NiTi3Sn2(PO4)6 (R3); r²SCAN+U and HSE06 (remark: signs depend on the cell's orientation); d11: -0.1 pC/N; d14: 0.0 pC/N; d15: -5.2 pC/N; d22: 0.5 pC/N; d31: -2.4 pC/N; d33: -4.4 pC/N
Mo2Ru3Ga (P4/mmm); DFT (r2SCAN); reflectivity (450 nm): 60 %; reflectivity (550 nm): 63 %; reflectivity (633 nm): 64 %; reflectivity (650 nm): 63 %
Zn4SbSe2Br (I-42m); DFT (r2SCAN); bulk elastic modulus: 48 GPa
Ce5Y2O13 (R3m); DFT (r2SCAN); formation energy per atom: -3.71 eV per atom
Na3AlF6 (P21/c); DFT (r2SCAN); pressure coefficient of the band gap dE_g/dP: 115 meV/GPa; computed band-gap deformation potential dE_g/d ln V: -6.66 eV; computed change in the smallest direct energy gap per unit volumetric strain: -6.91 eV; inverse volume compressibility: 58.1 GPa
wurtzite-stannite Cu2ZnGeS4 (Pmn21); ensemble Monte Carlo (on r²SCAN's valleys corrected by HSE06); electron drift velocity vd at E = 100 kV/cm: 1.04 10⁷ cm/s
AgGeO(AsO4) (C2/c), at 300 K; DFT (r2SCAN); κph: 3.4 W/m·K; κL (isotopically pure): 3.4 W/m·K; κ_lat (grain size 100 nm): 2.8 W/m·K; phonon thermal diffusivity: 1.3 mm²/s; isochoric volumetric heat capacity: 2.69 MJ/(m³ K); heat-capacity-weighted anharmonic linewidth (% of frequency): 2.6
magnesium boron nitride (10-10) with a niobium arsenide (103) overlayer; r²SCAN+rVV10; minimum atom–atom distance between film and substrate: 1.98 Å; interfacial dipole: 1.61 eV